Computed values

## trigonal In4Ga2Se5S (space group #156)
LDA results
calculated direct gap E_g,dir: 0.343 eV